1. gamma-Sr<sub>3</sub>WO<sub>6</sub>: DFT (r2SCAN) electron polaron level below the CBM 1.67 eV, self-trapping energy of the electron polaron 0.64 eV